{"formula": "LiScIrP", "sg": "F-43m", "xc": "WC", "volume of the conventional unit cell (Z = 4) [Å³]": 221.3}
{"formula": "LaAuZn2", "sg": "Cmcm, orthorhombic", "xc": "r²SCAN", "unit cell volume [Å³]": 328.6, "number of atoms in the cell": 16}
{"formula": "lanthanum orthotantalate (LaTaO4)", "sg": "P2/c, monoclinic", "xc": "r2SCAN+rVV10", "conventional cell volume [Å³]": 164.0, "number of formula units Z": 2}
{"formula": "NdRh6TlB2", "sg": "Fm-3m, cubic", "xc": "r²SCAN", "cell volume V (40 atoms) [Å³]": 587.6}
{"formula": "Ir2PtNi", "sg": "I-4m2, tetragonal", "xc": "r²SCAN", "unit cell volume (8 atoms) [Å³]": 108.7}
{"formula": "Zr3CoRuSn3", "sg": "P-62c, hexagonal", "xc": "PET-OMat-S (machine-learned potential)", "unit cell volume (16 atoms) [Å³]": 317.9, "volume per atom [Å³]": 19.87}
{"formula": "MgIn2Te2S2", "sg": "R-3m, rhombohedral", "xc": "HSE06+D3", "volume of the conventional unit cell (hexagonal axes) [Å³]": 580.0, "number of formula units Z": 3}
{"formula": "Rb4NiO4", "sg": "C2/m", "xc": "r²SCAN", "unit-cell volume [Å³]": 358.8, "number of atoms in the cell": 18}